Simulation summary

Q: What does r²SCAN give for orthorhombic Pt5Zn (Cmmm)?
A: The nearest neighbours (Pt–Pt) is 2.71 Å and the nearest neighbours (Pt–Zn) is 2.72 Å.

Task: estimate the r²SCAN result for tetragonal BeRu2V (P4/mmm).
Answer: nearest neighbours (Ru–Be) 2.46 Å and nearest neighbours (V–Ru) 2.54 Å